1. BaPd2SnSb (space group P2_1/m, No. 11): r2SCAN heat of formation -0.83 eV per atom
2. BaLa2FeS5 (space group I4/mcm): r2SCAN convex hull distance ΔE_hull 1 meV atom⁻¹, atomization energy per atom 5.35 eV per atom, mass density 4.83 g/cc
3. rhombohedral double perovskite Ba2BiSbO6, point defect F_O, at the chemical potential limit most favorable to the defect: r2SCAN with HSE06 band edges formation energy at the VBM for charge state +1 -0.62 eV, formation energy at the VBM for charge state 0 2.21 eV, formation energy at the VBM for charge state -1 4.23 eV
4. Zr2Pt2In (space group P4/mbm, No. 127): r2SCAN zirconium 4d density of states at the Fermi energy per eV per zirconium atom 0.59, platinum 5d density of states at the Fermi energy per eV per platinum atom 0.16, indium 5s density of states at the Fermi energy per eV per indium atom 0.026, indium 5p density of states at the Fermi energy per eV per indium atom 0.28
5. AgBi2InS5 (space group Cmc2_1, No. 36), point defect Pb_Bi, 4a position (0, 0.35, 0.28), optimal growth conditions for forming this defect: r2SCAN with HSE06 band edges (remark: further charges may be stable) formation energy at the VBM for charge state +1 0.65 eV, formation energy at the VBM for charge state -1 0.69 eV
6. ScHf2Zr4Ti (space group P4/mmm, No. 123): r2SCAN CIELAB lightness L* 79, a* coordinate in CIELAB color space 2, b* value 4, CIELAB chroma C* 5
7. CuFeHf2O6 (space group P-1): r2SCAN+U volume 12.2 Å³/atom
8. TmAl3C3 (space group P6_3/mmc, No. 194): r2SCAN hole effective mass mh* in the (001) plane 1.1 mₑ, hole mass parallel to the c-axis 0.16 mₑ
9. CrW3S8 (space group P-6m2, No. 187), at T = 600 K: r2SCAN+rVV10 50% quantile of the κL-weighted phonon frequency distribution 112 1/cm, 90% quantile of the κL-weighted phonon frequency distribution 150 1/cm
10. B2 TiRe(100)/trigonal BaMg2As2(10-11) interface, lattice match 2: r2SCAN+rVV10 (remark: this method failed a lab check: work of separation) work of separation 1.95 J/m²
11. InSb3Se4Te2 (space group R3m, No. 160): HSE06 theoretical lowest direct bandgap 0.845 eV
12. orthorhombic MoO3(100)/tetragonal BaS3(100) heterostructure: r2SCAN+rVV10 with HSE06 band edges valence-band offset (MoO3 minus BaS3) -2.81 eV, conduction-band offset (MoO3 minus BaS3) -2.06 eV
13. InS (space group R-3m, No. 166), two-dimensional crystal, number of layers: 2: rVV10 cleavage energy Ecl 0.33 J/m²
14. hexagonal MnSb(10-10)/cubic NaBr(110): r2SCAN+rVV10 with HSE06 band edges (remark: this method failed a lab check: a barrier's change between two metals on one substrate) n-type barrier height 2.05 eV, p-type barrier height 3.29 eV
15. K2MnS3 (space group Cmcm, No. 63): r2SCAN+rVV10 free-carrier plasma frequency 0.79 eV, rms band velocity at the Fermi level 3.22 ×10⁵ m/s, ρ·λ 294 ×10⁻¹⁶ Ω m², minimum plasma frequency 0.06 eV, maximum plasma frequency 1.33 eV, product of resistivity and electron mean free path along the most favourable axis 105 ×10⁻¹⁶ Ω m²
16. Au2HgGeTe4 (space group I-42m, No. 121), +0.5% [100] uniaxial strain: PBEsol volume 31.0 Å³/atom